the Y-Hg compound YHg [Pm-3m] was studied in DFT (r2SCAN), where its F_vib(50 K) equals 13 meV atom⁻¹, its F_vib(100 K) equals 3 meV atom⁻¹, its F_vib(200 K) equals -32 meV atom⁻¹, its F_vib(298 K) equals -79 meV atom⁻¹, its F_vib(600 K) equals -268 meV atom⁻¹ and its F_vib(1000 K) equals -579 meV atom⁻¹.

Within DFT (r2SCAN), KAlAs2O7 [P-1] is found to have a F_vib(50 K) of 77 meV atom⁻¹, a F_vib(100 K) of 75 meV atom⁻¹, a F_vib(200 K) of 66 meV atom⁻¹, a F_vib(298 K) of 50 meV atom⁻¹, a F_vib(600 K) of -33 meV atom⁻¹ and a F_vib(1000 K) of -196 meV atom⁻¹.

Within DFT (r2SCAN), BiScTeO6 [P-31c] is found to have a F_vib(50 K) of 66 meV atom⁻¹, a F_vib(100 K) of 64 meV atom⁻¹, a F_vib(200 K) of 54 meV atom⁻¹, a F_vib(298 K) of 36 meV atom⁻¹, a F_vib(600 K) of -53 meV atom⁻¹ and a F_vib(1000 K) of -227 meV atom⁻¹.

Within r²SCAN+rVV10, bismuth sulfide (Bi2S3) [R-3c] is found to have a F_vib(50 K) of 24 meV atom⁻¹, a F_vib(100 K) of 18 meV atom⁻¹, a F_vib(200 K) of -8 meV atom⁻¹, a F_vib(298 K) of -46 meV atom⁻¹, a F_vib(600 K) of -203 meV atom⁻¹ and a F_vib(1000 K) of -472 meV atom⁻¹.

double perovskite Cs2NaInCl6 was studied in r²SCAN+rVV10, where its F_vib(50 K) equals 22 meV atom⁻¹, its F_vib(100 K) equals 16 meV atom⁻¹, its F_vib(200 K) equals -12 meV atom⁻¹, its F_vib(298 K) equals -50 meV atom⁻¹, its F_vib(600 K) equals -212 meV atom⁻¹ and its F_vib(1000 K) equals -486 meV atom⁻¹.

Within DFT (r2SCAN), zirconium aluminum nitride (Zr3AlN) [Cmcm] is found to have a F_vib(50 K) of 47 meV atom⁻¹, a F_vib(100 K) of 45 meV atom⁻¹, a F_vib(200 K) of 33 meV atom⁻¹, a F_vib(298 K) of 12 meV atom⁻¹, a F_vib(600 K) of -94 meV atom⁻¹ and a F_vib(1000 K) of -291 meV atom⁻¹.

Within DFT (r2SCAN), Mg3N2 [P63/mmc] is found to have a F_vib(50 K) of 71 meV atom⁻¹, a F_vib(100 K) of 70 meV atom⁻¹, a F_vib(200 K) of 64 meV atom⁻¹, a F_vib(298 K) of 51 meV atom⁻¹, a F_vib(600 K) of -24 meV atom⁻¹ and a F_vib(1000 K) of -179 meV atom⁻¹.

AgPb4O4Cl [P4/n] was studied in r²SCAN+rVV10, where its F_vib(50 K) equals 36 meV atom⁻¹, its F_vib(100 K) equals 30 meV atom⁻¹, its F_vib(200 K) equals 7 meV atom⁻¹, its F_vib(298 K) equals -26 meV atom⁻¹, its F_vib(600 K) equals -168 meV atom⁻¹ and its F_vib(1000 K) equals -414 meV atom⁻¹.

double perovskite La2ZnMnO6 was studied in r²SCAN+U, where its F_vib(50 K) equals 58 meV atom⁻¹, its F_vib(100 K) equals 57 meV atom⁻¹, its F_vib(200 K) equals 46 meV atom⁻¹, its F_vib(298 K) equals 28 meV atom⁻¹, its F_vib(600 K) equals -66 meV atom⁻¹ and its F_vib(1000 K) equals -247 meV atom⁻¹.

huntite-type ErAl3(BO3)4 was studied in DFT (r2SCAN), where its F_vib(50 K) equals 109 meV atom⁻¹, its F_vib(100 K) equals 108 meV atom⁻¹, its F_vib(200 K) equals 104 meV atom⁻¹, its F_vib(298 K) equals 94 meV atom⁻¹, its F_vib(600 K) equals 37 meV atom⁻¹ and its F_vib(1000 K) equals -88 meV atom⁻¹.

Sr3Fe2O5Br2 [I4/mmm] was studied in r²SCAN+U+rVV10, where its F_vib(50 K) equals 47 meV atom⁻¹, its F_vib(100 K) equals 44 meV atom⁻¹, its F_vib(200 K) equals 29 meV atom⁻¹, its F_vib(298 K) equals 5 meV atom⁻¹, its F_vib(600 K) equals -109 meV atom⁻¹ and its F_vib(1000 K) equals -317 meV atom⁻¹.

Within r²SCAN+U, NiMnIn2O6 [P21/c] is found to have a F_vib(50 K) of 66 meV atom⁻¹, a F_vib(100 K) of 64 meV atom⁻¹, a F_vib(200 K) of 56 meV atom⁻¹, a F_vib(298 K) of 40 meV atom⁻¹, a F_vib(600 K) of -45 meV atom⁻¹ and a F_vib(1000 K) of -212 meV atom⁻¹.